Computed values

| Formula | Space group | Case | Functional | Result |
|---|---|---|---|---|
| orthorhombic S3SnZr | Pnma | - | r²SCAN+rVV10 | mean on site force constant (Zr) 166 N/m; mean on site force constant (Sn) 84 N/m; mean on site force constant (S) 117 N/m |
| orthorhombic AlGa2InSb4 | Amm2 | -3% biaxial strain parallel to (100) | HSE | volume 29 Å³ per atom |
| monoclinic Ge4Ni2Sr3 | C2/m | - | r²SCAN | elastic constant (C44) 39.6 GPa; elastic constant (C55) 49.6 GPa; elastic constant (C66) 37.4 GPa; elastic constant (C15) -5.0 GPa; elastic constant (C25) -14.1 GPa; elastic constant (C35) -16.5 GPa |
| TlTaS4 | C2/c | - | HSE | calculated least direct gap 1.67 eV; calculated band gap with spin-orbit coupling 1.65 eV; calculated least direct gap with spin-orbit coupling 1.65 eV |